{"compound": "Ruddlesden-Popper Ba₃Zr₂S₇", "space_group": "P4₂/mnm, #136", "method": "revPBE", "unit-cell volume (Z = 4) [Å³]": 1330}
{"compound": "Zr₃Ir", "space_group": "I-42m, #121", "method": "r2SCAN meta-GGA", "unit cell volume (Z = 8) [Å³]": 665.3}
{"compound": "Ti₃VC₃", "space_group": "Cmcm, #63", "method": "r2SCAN meta-GGA", "cell volume V (Z = 4) [Å³]": 311.8, "volume per atom [Å³]": 11.13}
{"compound": "Bi3O4Br", "space_group": "P4/mmm", "method": "vdW-DF3-opt2", "unit-cell volume (8 atoms) [Å³]": 145.1}
{"compound": "CdGeN₂", "space_group": "R3m, #160", "method": "vdW-DF2", "unit cell volume (hexagonal axes, 12 atoms) [Å³]": 183.2}
{"compound": "TaSi₃C₂Ge₂", "space_group": "P3m1, #156", "method": "rev-vdW-DF2", "volume of the conventional unit cell (8 atoms) [Å³]": 119.6, "volume per atom [Å³]": 14.95}
{"compound": "NbV₂MoB₄", "space_group": "Amm2, #38", "method": "r²SCAN+D3(BJ)", "unit cell volume (16 atoms) [Å³]": 157.0}
{"compound": "NaNbO2", "space_group": "P63/mmc", "method": "DFT (PBEsol)", "unit cell volume (Z = 2) [Å³]": 88.32}
{"compound": "PtCu₄", "space_group": "Immm, #71", "method": "MACE-MPA-0 (machine-learned potential)", "unit cell volume (Z = 2) [Å³]": 128.2}
{"compound": "LuTaN₂", "space_group": "P6₃/mmc, #194", "method": "HISS", "volume of the unit cell [Å³]": 91.45, "number of formula units Z": 2}
{"compound": "HfNbSi", "space_group": "Ima2, #46", "method": "DFT (PBEsol)", "unit-cell volume [Å³]": 203.7, "number of atoms in the cell": 12}
{"compound": "BaNiGa3", "space_group": "I4mm", "method": "DFT (PBEsol)", "cell volume (10 atoms) [Å³]": 200.8}